PbAu₂O₅ [Pmn2₁, orthorhombic] | r2SCAN+rVV10 | cell volume (32 atoms) 427.2 Å³
Zr₄Al₂CN [P3̄m1, trigonal] | PET-OMat-S (machine-learned potential) | cell volume 135.9 Å³ | number of atoms in the cell 8 | volume per atom 16.98 Å³